{"formula": "orthorhombic Cu2ZnSnSe2Te2", "sg": "Fmm2, No. 42", "xc": "DFT (LDA)", "formation energy [eV/atom]": -0.13}
{"formula": "orthorhombic MgScInSe3", "sg": "Cmcm, No. 63", "xc": "r2SCAN+rVV10", "formation energy [eV/atom]": -1.30}
{"formula": "TlGaS2", "sg": "I4/mcm", "xc": "DFT (r2SCAN)", "formation energy [eV/atom]": -0.71}
{"formula": "hexagonal Ca3RhIn3Ge2", "sg": "P-62m, No. 189", "xc": "DFT (r2SCAN)", "formation energy [eV/atom]": -0.66}